Rb3CuF6 [I4/m] by r2SCAN meta-GGA → convex hull distance ΔE_hull 0.0 meV atom⁻¹, cohesion energy 3.69 eV/atom, volumetric mass density 4.04 g/cm³
Ag₂VO₂(AsO₄) [P1̄, #2], arsenic interstitial by r²SCAN with HSE06 band edges (remark: further charges may be stable) → lattice relaxation energy for hole capture by the +2 charge state 0.87 eV, 300 K emission peak width (FWHM) for capture of a VBM hole by the +2 charge state 0.54 eV
CaFe₂SnO₆ [R3, #146] by r²SCAN+U → iron 3d occupation number per atom 5.7, band center ε_3d − E_VBM of occupied Fe states -5.43 eV, tin 5s occupation number per atom 0.6, band center ε_5s − E_VBM of occupied Sn states -6.32 eV, tin 5p occupation number per atom 0.9, band center ε_5p − E_VBM of occupied Sn states -3.88 eV
Y₂Rh₂Zn₃ [C2/m, #12] by r2SCAN meta-GGA → Rh–Zn nearest-neighbor distance 2.54 Å, Y–Rh nearest-neighbor distance 2.80 Å
Zn₂Si₂SbAs₃ [C2, #5], substitutional phosphorus impurity at the silicon site by DD-RSH-CAM → (0/+1) level relative to the valence band maximum 1.12 eV, (0/+1) level's depth below the conduction band minimum 0.28 eV, (-1/0) level relative to the valence band maximum 1.37 eV
Dy₂Rh₃Sn₅ [Cmc2₁, #36] by r2SCAN meta-GGA → N(EF) with SOC 0.40 per eV per atom
CsMgSb [P4/nmm, #129] by HSE06 hybrid DFT → calculated smallest direct gap 1.43 eV, calculated E_gap with SO coupling 1.11 eV
Hf₃TiPt₄ [Pm, #6] by r2SCAN meta-GGA → interband ε2 at 3 eV 12, interband ε2 at 5 eV 12
Ba₂MnO₄ [Pnma, #62] by r2SCAN meta-GGA → volumetric mass density 5.64 g/cm³, E_hull (compound itself excluded from the hull) 78 meV atom⁻¹, cohesion energy 5.27 eV/atom
Mo₃S₃Se₂Te [P3m1, #156], uniaxially strained by +0.8% along [11̄00] by PET-OMAD-S+D3(BJ) (machine-learned potential) → volume 18.0 Å³ per atom
TiC(100) (Fm3̄m)/BaSnO₃(100) (Pm3̄m), coincidence cell 2 by r²SCAN+rVV10 (remark: this method failed a lab check: work of separation) → work of separation W_sep 1.29 J/m^2
rock-salt TaC [Fm-3m] by OFR2 → a-axis length 4.457 Å [lab value: a = 4.455 Å (rock-salt (B1), most probable value of several determinations)]
Mg2Ga2Se3S2 [P-3m1] by r²SCAN+rVV10 → root-mean-square displacement of sulfur along the c axis at 298 K 0.100 Å, root-mean-square displacement of sulfur perpendicular to the c axis at 298 K 0.106 Å
a-Al₄₂.₈₆N₁₄.₂₉O₄₂.₈₆, substitutional hydrogen impurity at the oxygen site, avg. over sites, EF = 0 at the VBM, H₂ and O₂ molecule references by HSE06 hybrid DFT (remark: this method failed its lab check in oxides; a learned potential made the glass) → E_f (q = +1) 2.42 eV, E_f (q = 0) 6.43 eV, E_f (q = -1) 9.70 eV
BaRu(BO₃)₂ [R3̄c, #167] by r2SCAN meta-GGA → first-order pressure coefficient of the electronic gap -8.0 meV/GPa, calculated change in band gap per unit volumetric strain 0.76 eV, calculated change in the smallest direct energy gap per unit volumetric strain 0.04 eV, logarithmic derivative of the magnetic moment with respect to volume 0.05, bulk modulus B 95.4 GPa
AgPtTeO₆ [C2/c, #15], T = 600 K by r2SCAN meta-GGA → third-order force as a percentage of the second-order force for classical thermal displacements 20, 4ph percentage of the scattering rate of heat-carrying modes 14, 100 × κC/(κP + κC) 8
Yb₂RuOsO₆ [C2/m, #12] by r2SCAN meta-GGA → N(EF) with SOC 0.84 per eV per atom
Hf₄C₂AsSe [P6̄m2, #187] by DFT (PBEsol) → volume 15.4 Å³ per atom
LaScZnAl [F4̄3m, #216] by r2SCAN meta-GGA → bulk elastic modulus 62 GPa
Sr₅Ag₂Au [I4/mcm, #140] by r2SCAN meta-GGA → real part of the dielectric function at 633 nm -9.4, ε2 at 633 nm 8.2
Al₃VO₆ [R3, #146] by r²SCAN+U → volumetric mass density 4.23 g/cm³, E_hull (compound itself excluded from the hull) 31 meV atom⁻¹
HgAlAsSe [R3m, #160] by SevenNet-0+D3(BJ) (machine-learned potential) (remark: without LO-TO splitting) → maximum zone-center phonon frequency (no LO-TO splitting) 319 cm^-1
NbV2Pt [P42/mmc] by r2SCAN meta-GGA → formation enthalpy -0.43 eV/atom
Cu₂CdGeTe₄(001) (I4̄2m)/HfS₃(001) (P2₁/m) by r²SCAN+rVV10 → work of separation W_sep 0.29 J/m^2, minimum atom–atom distance between film and substrate 2.34 Å, interfacial dipole energy -0.18 eV
La₂CdO₄ [C2/m, #12] by r2SCAN meta-GGA → oxygen 2p occupation number per atom 4.9, band center ε_2p − E_VBM of occupied O states -1.30 eV
(010)-oriented CuGaTeSe surface [Cc, #9], GaTeSe-terminated, with Cu beneath by r²SCAN+rVV10 → outward relaxation of surface Se atoms relative to the slab center 0.32 Å, outward relaxation of surface Te atoms relative to the slab center 0.08 Å, outward relaxation of surface Ga atoms relative to the slab center -0.62 Å
LaAg2Si2 [I4/mmm] by r2SCAN meta-GGA → Vzz at the La nucleus 3.90 ×10²¹ V/m², asymmetry parameter η of the La EFG tensor 0.00, magnitude of e²qQ/h at the La site 19.4 MHz, highest pure quadrupole resonance frequency of lanthanum 4.16 MHz, Vzz at the Ag nucleus -3.89 ×10²¹ V/m², asymmetry parameter η of the Ag EFG tensor 0.00
(100)-oriented BaCuSn surface [P4/nmm, #129], slab thickness = 9.4 Å by DFT (PBEsol) (remark: doubtful) → average DOS within approximately ±0.2 eV of the Fermi level 0.646 states/eV per atom
K₆MgBr₆Cl₂ [Fm3̄m, #225] by a fit to the RPA's screening (on r²SCAN's bands) → inverse screening length μ 1.19 Å⁻¹
Mg₆MnVO₈ [P4/mmm, #123], T = 600 K by r²SCAN+U → lattice heat conductivity 12 W/mK, isotopically pure lattice thermal conductivity 12 W/mK, lattice thermal conductivity at a grain size of 100 nm 7.3 W/mK, lattice contribution to the thermal diffusivity 3.0 mm²/s, CV per unit volume 3.99 MJ/(m³ K), heat-capacity-weighted relative anharmonic linewidth (% of phonon frequency) 2.6
In4GaN5 [Imm2] by r2SCAN meta-GGA → lowest zone-center optical phonon frequency (negative if imaginary) 77.94 cm^-1
Ba₂Rh₂GeSi [P4mm, #99] by r²SCAN+rVV10 → calculated band gap Eg 0.00 eV